Computed values

Calculations on Cd5 Hg2 Se2 Te8 Zn3 (No. 6) with Stillinger-Weber (force field) yield a volume of the conventional unit cell of 616.9 Å³ and a number of formula units Z of 1. With r²SCAN+rVV10, we obtain for Al4 N1 P3 (No. 156) a volume of the conventional unit cell (Z = 1) of 141.8 Å³ and a volume per atom of 17.73 Å³. With r²SCAN+rVV10, we obtain for RbPbCl₃ (rubidium lead trichloride) (No. 62) a volume of the conventional unit cell of 648.6 Å³, a number of formula units Z of 4 and a volume per atom of 32.43 Å³. Calculations on PdGa2Si2 (P-3m1) with DFT-LDA yield a volume of the conventional unit cell of 84.11 Å³ and a number of formula units Z of 1. Calculations on Hf4 P1 Si1 (No. 97) with r2SCAN meta-GGA yield a volume of the conventional unit cell (12 atoms) of 216.4 Å³. With r²SCAN+D3(BJ)-ATM, we obtain for ordered Mg₀.₂₅Zn₀.₇₅Se (No. 156) a volume of the conventional unit cell of 186.4 Å³ and a number of atoms in the cell of 8. With PBE+U, we obtain for F1 Gd1 O3 Te1 (No. 2) a volume of the conventional unit cell of 221.4 Å³ and a number of atoms in the cell of 12. Calculations on Na2Sr6BiSbO12 (R-3) with PBE+D4 yield a volume of the conventional unit cell (hexagonal axes, 66 atoms) of 998.4 Å³. With SevenNet-0+D3(BJ) (machine-learned potential), we obtain for Ba1 Cd2 Cs2 Se4 (No. 12) a volume of the conventional unit cell (18 atoms) of 621.9 Å³. With DFT (PBEsol), we obtain for Ba1 Br1 Ca1 P1 (No. 166) a volume of the conventional unit cell (hexagonal axes, Z = 6) of 779.6 Å³. Calculations on Ga5 In2 P7 (No. 119) with r2SCAN meta-GGA yield a volume of the conventional unit cell of 608.7 Å³, a number of formula units Z of 2 and a volume per atom of 21.74 Å³. With r2SCAN meta-GGA, we obtain for Ba2HfReO6 (Pmma) a volume of the conventional unit cell (20 atoms) of 278.6 Å³. Calculations on HfTi3Si4 (Pmc21) with DFT (PBE) yield a volume of the conventional unit cell of 249.4 Å³ and a number of formula units Z of 2. With vdW-DF2, we obtain for BaB6 (Pm-3m) a volume of the conventional unit cell of 79.94 Å³ and a number of formula units Z of 1. With DFT (PBEsol), we obtain for Mg₃BN₃ (magnesium boron nitride) (No. 176) a volume of the conventional unit cell of 141.1 Å³ and a number of formula units Z of 2. With DFT (PBEsol), we obtain for O6 Pb1 Sr1 Ti2 (No. 38) a volume of the conventional unit cell of 241.2 Å³, a number of atoms in the cell of 20 and a volume per atom of 12.06 Å³. With optB86b-vdW, we obtain for Sn4SbTe3 (R-3m) a volume of the conventional unit cell (hexagonal axes) of 746.4 Å³, a number of atoms in the cell of 24 and a volume per atom of 31.10 Å³. With r2SCAN meta-GGA, we obtain for L21 MgNi₂Sn a volume of the conventional unit cell of 228.2 Å³ and a number of atoms in the cell of 16. With DFT (PBE), we obtain for N1 P3 Y4 (No. 221) a volume of the conventional unit cell (8 atoms) of 167.5 Å³. Calculations on RuN2 (Pnnm) with r2SCAN meta-GGA yield a volume of the conventional unit cell (6 atoms) of 53.88 Å³. With r2SCAN meta-GGA, we obtain for wurtzite magnesium selenide a volume of the conventional unit cell (Z = 2) of 104.7 Å³ and a volume per atom of 26.19 Å³. Calculations on InAl2BP4 (R3m) with r2SCAN meta-GGA yield a volume of the conventional unit cell (hexagonal axes) of 469.0 Å³, a number of atoms in the cell of 24 and a volume per atom of 19.54 Å³. Calculations on Cd5 S2 Se1 Te2 (No. 119) with DFT-LDA yield a volume of the conventional unit cell of 550.9 Å³, a number of atoms in the cell of 20 and a volume per atom of 27.54 Å³. With r2SCAN meta-GGA, we obtain for Al1 Hf1 Hg1 (No. 10) a volume of the conventional unit cell of 240.1 Å³ and a number of formula units Z of 4.